{"compound": "hexagonal Mg4IrNiIn2", "space_group": "No. 187", "method": "GGA-PBEsol", "unit-cell volume (8 atoms) [Å³]": 149.5}
{"compound": "trigonal ordered In0.5Ga0.5P0.5Sb0.5", "space_group": "No. 156", "method": "GGA-PBEsol", "unit-cell volume [Å³]": 107.1, "number of atoms in the cell": 4}
{"compound": "tetragonal TaW6Ru", "space_group": "No. 123", "method": "rev-vdW-DF2", "unit-cell volume (Z = 1) [Å³]": 127.0, "volume per atom [Å³]": 15.87}
{"compound": "SrCo3Ga2", "space_group": "P6/mmm", "method": "r²SCAN", "unit-cell volume [Å³]": 97.21, "number of formula units Z": 1, "volume per atom [Å³]": 16.20}
{"compound": "monoclinic ordered K0.5Na0.5Si4", "space_group": "No. 10", "method": "r2SCAN+rVV10", "unit-cell volume (20 atoms) [Å³]": 478.8, "volume per atom [Å³]": 23.94}
{"compound": "rhombohedral ordered Sc0.5Al0.5N", "space_group": "No. 160", "method": "PET-OMat-S (machine-learned potential)", "unit-cell volume (hexagonal axes, 12 atoms) [Å³]": 151.8}
{"compound": "Ge2Sn4Se5Te", "space_group": "P3m1", "method": "TPSS", "unit-cell volume [Å³]": 321.8, "number of atoms in the cell": 12}
{"compound": "hexagonal NbCoP", "space_group": "No. 189", "method": "MACE-MPA-0 (machine-learned potential)", "unit-cell volume [Å³]": 115.0, "number of formula units Z": 3}
{"compound": "trigonal Hf3ZrSb2As2", "space_group": "No. 156", "method": "GGA-PBEsol", "unit-cell volume [Å³]": 170.0, "number of formula units Z": 1, "volume per atom [Å³]": 21.25}
{"compound": "rhombohedral InAl3P4", "space_group": "No. 160", "method": "GGA-PBE", "unit-cell volume (hexagonal axes) [Å³]": 531.6, "number of formula units Z": 3}
{"compound": "Lu2SiS", "space_group": "R-3m", "method": "r2SCAN+SOC", "unit-cell volume (hexagonal axes, Z = 3) [Å³]": 257.0, "volume per atom [Å³]": 21.42}
{"compound": "Mg2Ga2O3", "space_group": "P63/mmc", "method": "r²SCAN", "unit-cell volume [Å³]": 172.2, "number of formula units Z": 2}